DFT results

crystal & symmetry & case & method & result \\
\hline
tetragonal Ba4Co2S4I5 & #87 & - & r2SCAN+rVV10 & valence band effective density of states Nv at 300 K 2.2e+20 per cm³; energy offset ΔE to the next same-spin valence band 0.29 eV; magnitude of the VBM offset between spin channels 0.11 eV \\
Ba2SrWN4 & Pmn21 & - & r2SCAN & formation energy relative to the convex hull 112 meV atom⁻¹; E_coh 5.19 eV per atom; volumetric mass density 5.83 g cm⁻³; heat of formation with spin-orbit effects included -1.056 eV per atom \\
monoclinic NiFeSe4 & #14 & - & r2SCAN & elastic stiffness C44 69.8 GPa; elastic stiffness C55 66.6 GPa; elastic stiffness C66 67.5 GPa; elastic stiffness C15 2.6 GPa; elastic stiffness C25 -2.2 GPa; elastic stiffness C35 -0.6 GPa \\
tetragonal BaSrLa2 & #99 & - & r2SCAN & reflectance at a wavelength of 450 nm 61 %; reflectance at a wavelength of 550 nm 63 %; reflectance at a wavelength of 633 nm 65 %; reflectance at a wavelength of 650 nm 65 % \\
orthorhombic Zr2Rh3Ir3 & #47 & - & r2SCAN & ε″ (interband, 0.5 eV) 29; ε″ (interband, 0.75 eV) 37; ε″ (interband, 1 eV) 48; ε″ (interband, 1.25 eV) 48; ε″ (interband, 1.5 eV) 32; ε″ (interband, 2 eV) 22 \\
monoclinic Ti4Nb2GaAlH2 & #5 & (010) facet & r2SCAN & E_surf 1.89 J/m² \\
tetragonal CaLaFeO4 & #107 & - & r2SCAN & average iron spin moment with its induced spin polarisation included 4.69 μ_B \\
triclinic Al2IClBr4 & #1 & - & HSE06+D3(BJ) & frequency of the lowest Γ-point optical mode (negative values denote imaginary frequencies) 65.86 cm-1 \\